DFT results

Q: What does r²SCAN+U shifted to the HSE06 gap give for Ag1 Cr1 O7 P2 (space group P2₁/c)?
A: The onset of direct absorption at 1 per μm is 4.88 eV, the computed onset above band gap is 0.17 eV, the onset of direct absorption at 10 per μm is 5.83 eV, the direct absorption at 589 nm is 0.00 per μm and the efficiency of an ideal solar cell 0.5 μm thick by direct absorption is 0.0 %.

Q: What does r²SCAN+U+rVV10 give for Cl8 Cs1 Fe2 Pu1 (space group C2)?
A: The energy above hull is 108 meV/atom, the density is 3.52 g/cm³ and the formation energy with spin-orbit coupling is -1.714 eV/atom.

Task: estimate the DFT-r2SCAN result for Hf1 Sb1 Zr1 (space group I4/mmm).
Answer: volume 22.3 Å³/atom

Q: What does optB86b-vdW give for Nb2VN3 (space group Cm) (+2.4% uniaxial strain along [100])?
A: The computed band gap is 0.00 eV.

Task: estimate the DFT-r2SCAN result for Ga5 La2 Ni4 (space group Fmmm).
Answer: elastic constant (C44) 70.2 GPa, elastic constant (C55) 61.3 GPa and elastic constant (C66) 49.2 GPa

Q: What does PBEsol+DMFT at 600 K with U = 5.3 eV and no U on the anions, paramagnetic give for Ir1 Mg3 O6 (space group R3) (u: 5.3, double counting: following, bands: pbesol, kelvin: 600)?
A: The paramagnet's gap by DMFT is 0.0 eV, the mass enhancement by DMFT is 1.36, the electronic heat capacity coefficient γ by DMFT, per formula unit is 24.9 mJ/(mol K²), the paramagnet's largest lasting local moment along one axis by DMFT is 0.59 μB and the largest instantaneous local moment along one axis by DMFT is 1.60 μB.

Q: What does DFT-PBEsol give for Ba2 Cu3 S5 (space group Cmmm) (+1% biaxial strain in the (001) plane)?
A: The volume is 23.3 Å³/atom.

Task: estimate the DFT-r2SCAN result for ScPd3Au2 (space group Cmmm).
Answer: nearest neighbours (Pd–Au) 2.81 Å and nearest neighbours (Sc–Pd) 2.81 Å

Q: What does DFT-HSE06 give for Au1 Ba1 Te3 Y1 (space group P2₁/m) (on the lattice of BaScAuTe3)?
A: The computed smallest direct gap is 0.898 eV.

Task: estimate the DFT-r2SCAN result for Ca1 Ru1 Si1 (space group P4/nmm).
Answer: mean Bader charge (Ca) 1.35 e, mean Bader charge (Ru) -1.09 e and mean Bader charge (Si) -0.26 e

Task: estimate the PET-MAD-S 1.6 (machine-learned potential) result for the point defect Si_P (site 1 of 4) in ordered AlP₀.₆₂₅Sb₀.₃₇₅ (space group Amm2) (1 in 20).
Answer: substitution energy 1.88 eV

Q: What does DFT-HSE06 give for the (110) surface of Al4 Ir5 W1 (space group P4/mmm) (6.2 Å film) (remark: doubtful: it includes the strain energy of another functional's geometry)?
A: The surface energy is 2.68 J/m2.

Task: estimate the DFT-r2SCAN result for C1 Cd1 N2 (space group I-42d) (-0.75% biaxial strain in the (100) plane).
Answer: lowest optical phonon at the zone centre (negative if imaginary) 23.84 cm⁻¹

Q: What does r²SCAN+U give for La11 O36 V12 (space group P1)?
A: The energy above hull is 12 meV/atom and the density is 6.31 g/cm³.

Task: estimate the DFT-HSE06 result for the (10-12) surface of SrAl12O19 (space group P63/mmc) (ending in half a plane of Al over AlO, from the bulk band edges).
Answer: surface ionization energy 7.01 eV

Q: What does DFT-r2SCAN give for Na2 Pt1 Se3 (space group C2/m)?
A: The energy above hull is 30 meV/atom, the cohesive energy is 3.40 eV/atom, the density is 5.97 g/cm³ and the formation energy with spin-orbit coupling is -0.829 eV/atom.